First-principles data

Q: What does r2SCAN meta-GGA give for CoNi (P-6m2, hexagonal)?
A: The volumetric mass density is 9.22 g cm⁻³, the formation energy with respect to competing phases is 23 meV per atom, the cohesive energy of the solid is 4.68 eV per atom and the N(E_F) is 0.92 per eV per atom.

Q: What does r2SCAN+D4 give for GeS2Br6F6 (R-3m, rhombohedral)?
A: The volumetric mass density is 3.29 g cm⁻³ and the formation energy with respect to competing phases is 11 meV per atom.

Task: estimate the DFT (PBEsol) result for Sr4Mn4O11 (Amm2).
Answer: volumetric mass density 5.46 g cm⁻³

Task: estimate the r2SCAN meta-GGA result for HfVC (P4/nmm).
Answer: volumetric mass density 10.03 g cm⁻³, cohesive energy of the solid 6.91 eV per atom and N(E_F) 0.39 per eV per atom